Simulation summary

Within r2SCAN+rVV10, Rb2KPaCl8 (P2/m) is found to have a number of 4p electrons per rubidium atom in filled states of 6.0, a VBM-referenced center of mass of the occupied Rb 4p partial DOS of -9.68 eV, a number of 3p electrons per potassium atom in filled states of 6.0, a VBM-referenced center of mass of the occupied K 3p partial DOS of -12.37 eV, a number of 6d electrons per protactinium atom in filled states of 2.5 and a number of 5f electrons per protactinium atom in filled states of 1.6. Within DFT-r2SCAN, orthorhombic Ca1 Cu1 La1 Pt1 (Amm2) is found to have a number of 5d electrons per lanthanum atom in filled states of 2.3, a lanthanum 5d band centre (filled states only, Fermi level at zero) of -2.43 eV, a number of 4f electrons per lanthanum atom in filled states of 0.2, a lanthanum 4f band centre (filled states only, Fermi level at zero) of -2.22 eV, a number of 5d electrons per platinum atom in filled states of 9.1 and a platinum 5d band centre (filled states only, Fermi level at zero) of -3.44 eV. tetragonal Ag1 La8 Rh5 (I-4) was studied in DFT-r2SCAN, where its number of 4d electrons per silver atom in filled states equals 9.7 and its silver 4d band centre (filled states only, Fermi level at zero) equals -5.60 eV. monoclinic Ce1 O6 Sr2 U1 (P21/c) was studied in r2SCAN+U, where its number of 5f electrons per uranium atom in filled states equals 2.6, its VBM-referenced center of mass of the occupied U 5f partial DOS equals -3.13 eV, its number of 2p electrons per oxygen atom in filled states equals 4.9 and its VBM-referenced center of mass of the occupied O 2p partial DOS equals -4.37 eV. Within r2SCAN+U+rVV10, monoclinic Br6 Cr1 K2 Sn1 (P21/c) is found to have a number of 3p electrons per potassium atom in filled states of 6.0, a VBM-referenced center of mass of the occupied K 3p partial DOS of -13.89 eV, a number of 3d electrons per chromium atom in filled states of 4.6, a VBM-referenced center of mass of the occupied Cr 3d partial DOS of -2.52 eV, a number of 5s electrons per tin atom in filled states of 1.9 and a VBM-referenced center of mass of the occupied Sn 5s partial DOS of -6.16 eV. Within DFT-r2SCAN, PbZr(BO3)2 (R-3c) is found to have a number of 6s electrons per lead atom in filled states of 1.9, a VBM-referenced center of mass of the occupied Pb 6s partial DOS of -5.31 eV, a number of 6p electrons per lead atom in filled states of 0.8, a VBM-referenced center of mass of the occupied Pb 6p partial DOS of -3.24 eV, a number of 4d electrons per zirconium atom in filled states of 1.7 and a VBM-referenced center of mass of the occupied Zr 4d partial DOS of -3.94 eV. orthorhombic Pr5 Sn4 (Pnma) was studied in DFT-r2SCAN, where its number of 5d electrons per praseodymium atom in filled states equals 2.1, its praseodymium 5d band centre (filled states only, Fermi level at zero) equals -1.64 eV, its number of 5s electrons per tin atom in filled states equals 1.4, its tin 5s band centre (filled states only, Fermi level at zero) equals -6.97 eV, its number of 5p electrons per tin atom in filled states equals 3.0 and its tin 5p band centre (filled states only, Fermi level at zero) equals -1.64 eV. Mn2Pt9As (P4/mmm) was studied in DFT-r2SCAN, where its number of 4p electrons per arsenic atom in filled states equals 3.2 and its arsenic 4p band centre (filled states only, Fermi level at zero) equals -5.72 eV. NaCa2Cl5 (Cmcm) was studied in r2SCAN+rVV10, where its number of 3p electrons per chlorine atom in filled states equals 5.8 and its VBM-referenced center of mass of the occupied Cl 3p partial DOS equals -1.23 eV. Within DFT-r2SCAN, tetragonal Co4 Ge12 In1 Y7 (P4/m) is found to have a number of 5p electrons per indium atom in filled states of 2.1, an indium 5p band centre (filled states only, Fermi level at zero) of -2.95 eV, a number of 4s electrons per germanium atom in filled states of 1.4, a germanium 4s band centre (filled states only, Fermi level at zero) of -8.82 eV, a number of 4p electrons per germanium atom in filled states of 2.8 and a germanium 4p band centre (filled states only, Fermi level at zero) of -3.16 eV. rhombohedral As3 Ge1 Sc8 Te4 (R-3m) was studied in DFT-r2SCAN, where its number of 4s electrons per arsenic atom in filled states equals 1.6, its arsenic 4s band centre (filled states only, Fermi level at zero) equals -11.50 eV, its number of 4p electrons per arsenic atom in filled states equals 4.1, its arsenic 4p band centre (filled states only, Fermi level at zero) equals -3.41 eV, its number of 5s electrons per tellurium atom in filled states equals 1.7 and its tellurium 5s band centre (filled states only, Fermi level at zero) equals -12.37 eV. RhCuGe2 (Pmc21) was studied in DFT-r2SCAN, where its number of 4p electrons per germanium atom in filled states equals 2.7 and its germanium 4p band centre (filled states only, Fermi level at zero) equals -4.02 eV. triclinic Co1 Mn1 O4 (P-1) was studied in r2SCAN+U, where its number of 3d electrons per cobalt atom in filled states equals 6.9, its VBM-referenced center of mass of the occupied Co 3d partial DOS equals -3.75 eV, its number of 3d electrons per manganese atom in filled states equals 4.8, its VBM-referenced center of mass of the occupied Mn 3d partial DOS equals -4.32 eV, its number of 2p electrons per oxygen atom in filled states equals 4.9 and its VBM-referenced center of mass of the occupied O 2p partial DOS equals -3.44 eV. hexagonal C2 Ga1 S1 Sc4 (P-6m2) was studied in DFT-r2SCAN, where its number of 3d electrons per scandium atom in filled states equals 1.7, its scandium 3d band centre (filled states only, Fermi level at zero) equals -2.24 eV, its number of 4s electrons per gallium atom in filled states equals 1.4, its gallium 4s band centre (filled states only, Fermi level at zero) equals -5.24 eV, its number of 4p electrons per gallium atom in filled states equals 2.2 and its gallium 4p band centre (filled states only, Fermi level at zero) equals -1.30 eV. tetragonal Ru1 V2 Zr2 (I4/mmm) was studied in DFT-r2SCAN, where its number of 4d electrons per zirconium atom in filled states equals 3.1, its zirconium 4d band centre (filled states only, Fermi level at zero) equals -2.23 eV, its number of 3d electrons per vanadium atom in filled states equals 3.9, its vanadium 3d band centre (filled states only, Fermi level at zero) equals -1.46 eV, its number of 4d electrons per ruthenium atom in filled states equals 7.4 and its ruthenium 4d band centre (filled states only, Fermi level at zero) equals -2.66 eV. cubic Bi1 F6 Li1 Rb2 (Fm-3m) was studied in DFT-r2SCAN, where its number of 2p electrons per fluorine atom in filled states equals 5.7 and its VBM-referenced center of mass of the occupied F 2p partial DOS equals -2.66 eV. triclinic C8H12BrNO3 (P1) was studied in r2SCAN+rVV10, where its number of 2p electrons per nitrogen atom in filled states equals 2.5, its VBM-referenced center of mass of the occupied N 2p partial DOS equals -6.65 eV, its number of 4p electrons per bromine atom in filled states equals 5.1 and its VBM-referenced center of mass of the occupied Br 4p partial DOS equals -2.08 eV. hexagonal C2 P1 Si1 V4 (P-6m2) was studied in DFT-r2SCAN, where its number of 3p electrons per phosphorus atom in filled states equals 3.6 and its phosphorus 3p band centre (filled states only, Fermi level at zero) equals -4.64 eV. tetragonal Ce2 O2 Sb1 (I4/mmm) was studied in DFT-r2SCAN, where its number of 5d electrons per cerium atom in filled states equals 1.5, its cerium 5d band centre (filled states only, Fermi level at zero) equals -4.17 eV, its number of 4f electrons per cerium atom in filled states equals 1.1, its cerium 4f band centre (filled states only, Fermi level at zero) equals -0.81 eV, its number of 5s electrons per antimony atom in filled states equals 1.6 and its antimony 5s band centre (filled states only, Fermi level at zero) equals -8.67 eV. Within r2SCAN+rVV10, trigonal S1 Se2 Te1 W2 (P3m1) is found to have a number of 4p electrons per selenium atom in filled states of 4.2, a VBM-referenced center of mass of the occupied Se 4p partial DOS of -4.06 eV, a number of 3p electrons per sulfur atom in filled states of 4.3 and a VBM-referenced center of mass of the occupied S 3p partial DOS of -4.75 eV. Tl2ThTeO6 (Fm-3m) was studied in DFT-r2SCAN, where its number of 6s electrons per thallium atom in filled states equals 1.8, its VBM-referenced center of mass of the occupied Tl 6s partial DOS equals -3.05 eV, its number of 6p electrons per thallium atom in filled states equals 0.5, its VBM-referenced center of mass of the occupied Tl 6p partial DOS equals -3.10 eV, its number of 6d electrons per thorium atom in filled states equals 1.5 and its VBM-referenced center of mass of the occupied Th 6d partial DOS equals -4.17 eV. tetragonal Te4 Zr5 (I4/m) was studied in DFT-r2SCAN, where its number of 4d electrons per zirconium atom in filled states equals 3.3, its zirconium 4d band centre (filled states only, Fermi level at zero) equals -1.86 eV, its number of 5s electrons per tellurium atom in filled states equals 1.7, its tellurium 5s band centre (filled states only, Fermi level at zero) equals -12.22 eV, its number of 5p electrons per tellurium atom in filled states equals 4.3 and its tellurium 5p band centre (filled states only, Fermi level at zero) equals -3.97 eV. Within DFT-r2SCAN, monoclinic Ba2 F4 Mo1 O3 (Cc) is found to have a number of 2p electrons per fluorine atom in filled states of 5.8 and a VBM-referenced center of mass of the occupied F 2p partial DOS of -1.42 eV. Within r2SCAN+rVV10, monoclinic C20H15NS (P21) is found to have a number of 2p electrons per carbon atom in filled states of 2.8, a VBM-referenced center of mass of the occupied C 2p partial DOS of -5.29 eV, a number of 1s electrons per hydrogen atom in filled states of 0.7, a VBM-referenced center of mass of the occupied H 1s partial DOS of -6.68 eV, a number of 2p electrons per nitrogen atom in filled states of 3.5 and a VBM-referenced center of mass of the occupied N 2p partial DOS of -6.67 eV.